{"formula": "LiBaMnF6", "sg": "Cc", "xc": "PBE+U", "unit cell volume [Å³]": 556.9, "number of formula units Z": 4}
{"formula": "WMo4", "sg": "C2/m", "xc": "HSE03", "cell volume V [Å³]": 155.2, "number of formula units Z": 2}
{"formula": "BaPdS2", "sg": "Cmcm", "xc": "r2SCAN", "unit cell volume (Z = 4) [Å³]": 413.6}
{"formula": "AuGe2", "sg": "Fm-3m", "xc": "LDA", "cell volume V [Å³]": 236.9, "number of atoms in the cell": 12, "volume per atom [Å³]": 19.75}